Calculations on Zn4SSe3 [Cm] with hybrid DFT (HSE06) yield a unit cell volume of 357.2 Å³ and a number of atoms in the cell of 16.
With DFT (r2SCAN), we obtain for P1 Re2 [Pnma, no. 62] a unit cell volume (12 atoms) of 163.7 Å³.
With DFT (PBEsol), we obtain for Cd1 Mg2 Se4 Zn1 [P-4m2, no. 115] a volume of the conventional unit cell of 205.1 Å³ and a number of formula units Z of 1.
Calculations on Na2HgSnS4 [I-42m] with DFT (r2SCAN) yield a unit cell volume (16 atoms) of 430.9 Å³.
With DFT (r2SCAN), we obtain for Cs2GeF6 [Fm-3m] a unit cell volume (Z = 4) of 725.1 Å³.
Calculations on SrPtSb [P-6m2] with PET-MAD-S 1.6 (machine-learned potential) yield a conventional cell volume of 80.77 Å³ and a number of atoms in the cell of 3.
Calculations on Se1 Te1 Ti1 [P3m1, no. 156] with rev-vdW-DF2 yield a unit cell volume (Z = 1) of 73.01 Å³.
Calculations on Ta3B2 [P4/mbm] with r²SCAN+SOC yield a cell volume of 125.5 Å³ and a number of atoms in the cell of 10.
With DFT (PBE), we obtain for ScGe2TaO6 [Fm-3m] a unit cell volume (Z = 4) of 520.9 Å³ and a volume per atom of 13.02 Å³.
With r²SCAN+rVV10, we obtain for Ag1 Cd1 Cu1 Se4 Si1 [I-4, no. 82] a unit cell volume (16 atoms) of 377.4 Å³.
With DFT (r2SCAN), we obtain for Cs2 Hf1 Li2 S4 [P4_2/mcm, no. 132] a volume of the conventional unit cell (Z = 2) of 518.8 Å³.
With PET-MAD-S 1.6 (machine-learned potential), we obtain for Zr3Ir2RhAl3 [P-62m] a volume of the conventional unit cell of 154.8 Å³ and a number of formula units Z of 1.